Simulation summary

According to r2SCAN+rVV10, the (100) face of francium oxide (Fd-3m) has a surface semilocal IP of 2.41 eV and a surface electron affinity at the semilocal level of 1.30 eV.
At the r2SCAN+rVV10 level, the (001) face of BaMo2O5F4 (P21) shows a surface semilocal IP of 8.46 eV and a surface electron affinity at the semilocal level of 5.75 eV.
According to DFT (r2SCAN), the (101) face of Ag2InGaSe4 (I-4) has a surface semilocal IP of 5.64 eV and a surface electron affinity at the semilocal level of 5.02 eV.
At the r2SCAN+rVV10 level, the (010) face of Ac2GaN3 (C2/c) shows a surface semilocal IP of 2.27 eV and a surface electron affinity at the semilocal level of 0.18 eV.
According to DFT (r2SCAN), the (010) face of Ca2ErTaO6 (Pc) (against: GaAs) (remark: 4f levels left out) has a surface semilocal IP of 6.47 eV and a surface electron affinity at the semilocal level of 1.46 eV.
According to r2SCAN+rVV10, the (11-1) surface of GaSbO4 (P21/c) has a surface semilocal IP of 8.21 eV and a surface electron affinity at the semilocal level of 6.20 eV.